First-principles data

We ran r2SCAN meta-GGA on lanthanum nickel copper germanide (La2Ni3CuGe4) (space group P-4m2) and found that its ω_p is 4.49 eV, its √⟨v_F²⟩ is 5.36 ×10⁵ m/s, its resistivity–mean free path product (ρλ) is 13.3 ×10⁻¹⁶ Ω m², its lowest free-carrier plasma energy is 3.31 eV, its Drude plasma energy (maximum over directions) is 4.98 eV and its ρλ product along the best axis is 10.8 ×10⁻¹⁶ Ω m².

We ran r2SCAN meta-GGA on the Sc-Fe-Zn compound Sc5FeZn4 (space group P4/mmm) and found that its main component V_zz of the EFG tensor at Fe is 1.10 ×10²¹ V/m² and its η_Q(Fe) is 0.00.

We ran HSE06 hybrid DFT on barium manganese tungsten oxide (Ba3Mn2WO9) (space group P-3m1) and found that its theoretical spin-resolved band gap (one channel) is 3.98 eV.

We ran r2SCAN meta-GGA on ordered MgSe0.5S0.5 (space group R-3m) (at 600 K) and found that its third-order force as a percentage of the second-order force for classical thermal displacements is 27, its percentage contribution of four-phonon processes to the scattering of heat-carrying phonons is 19 and its coherences' conductivity κ_C as a percentage of total lattice thermal conductivity is 12.

When potassium lithium zirconium oxide (K2Li2ZrO4) (space group C2/m) is calculated with r2SCAN meta-GGA, the magnitude of C_Q(Li) is 0.087 MHz, the maximum lithium nuclear quadrupole resonance (NQR) frequency is 0.049 MHz, the main component V_zz of the EFG tensor at Zr is 10.6 ×10²¹ V/m², the η_Q(Zr) is 0.50, the magnitude of C_Q(Zr) is 45.2 MHz and the maximum zirconium nuclear quadrupole resonance (NQR) frequency is 13.0 MHz.

When CsMg4As3 (space group P4/mmm) is calculated with MACE-MPA-0 (machine-learned potential), the formation energy is -0.65 eV atom⁻¹.

When the Ba-Au-Sn compound Ba3AuSn33 (space group R3m) is calculated with r2SCAN meta-GGA (remark: with spin-orbit coupling), the E_compound − E_competing phases is 51 meV/atom.

When Ba5Ga6O14 (space group Cmc21) is calculated with r2SCAN meta-GGA, the Kurtz–Perry effective second-harmonic generation coefficient d_KP is 0.15 pm/V, the d_max for E(2ω) ∥ E(ω) is 0.25 pm/V and the Miller coefficient is 0.011 pm/V.

When SrCu2O2 (space group I41/amd) (+2% uniaxial strain along [001], other dimensions held) is calculated with r2SCAN meta-GGA, the lowest optical-branch frequency at the BZ center (negative for an imaginary mode) is 58.79 1/cm, the relative permittivity ε_r (electronic contribution, averaged over directions) is 5.463, the orientationally averaged refractive index in the long-wavelength limit is 2.337 and the extraordinary minus ordinary refractive index is -0.081.

Measurements on KFeS2 (C2/c) find a band gap of 0.35 eV. We ran HSE06 hybrid DFT on potassium dithioferrate (space group Pbca) and found that its theoretical E_gap is 2.58 eV.

When CrV2C (space group Cmcm) is calculated with TM, the electronic DOS in a window of about ±0.4 eV centered on the Fermi energy is 0.673 states/eV per atom.

We ran r2SCAN meta-GGA on samarium rhenium silicide (SmRe4Si2) (space group P4_2/mnm) and found that its bare intraband plasma frequency ħω_p is 3.83 eV, its minimum unscreened plasma energy over polarizations is 3.22 eV, its solar energy absorption of an opaque layer is 48 %, its VLT (10 nm film) is 20 % and its mean ε2 over 800–2500 nm (interband only, no Drude term) is 19.

When YbPuSi2O7 (space group C2) is calculated with r2SCAN meta-GGA, the theoretical E_gap is 0.00 eV.

We ran r²SCAN+rVV10 on MgMnFeS3 (space group P4/nmm) and found that its total magnetic moment per atom is 0.00 μ_B/atom.

We ran MACE-MPA-0 (machine-learned potential) on perovskite YRuO3 (+0.8% biaxial strain in the (010) plane) and found that its strain energy per atom is 1.395 meV/atom and its direction-averaged in-plane stress σ_ip (positive for tension) is 2.379 GPa.

We ran r²SCAN+rVV10 on CsCeCuS3 (space group Cmcm) (at 300 K) and found that its frequency at which the normalised accumulated lattice thermal conductivity for 100 nm crystallites reaches 50% is 59 1/cm and its frequency at which the normalised accumulated lattice thermal conductivity for 100 nm crystallites reaches 90% is 143 1/cm.